First-principles data

formula, symmetry, theory, SOC-induced valence-band spin splitting [meV], k-linear spin-splitting coefficient of the valence band [eV Å], CB spin splitting [meV], spin-splitting coefficient α_CB [eV Å]
Lu3Al5O12, Ia-3d, r²SCAN + SOC, 0.00, 0.00, 0.00, 0.00
Ba4(CN2)N2, "Pnma, #62", r²SCAN + SOC, 0.00, 0.00, 0.00, 0.00
CaAlF5 (calcium pentafluoroaluminate), "P21/c, #14", r²SCAN + SOC, 0.00, 0.00, 0.00, 0.00
CaCd3O4, "Cmmm, #65", r²SCAN + SOC, 0.00, 0.00, 0.00, 0.00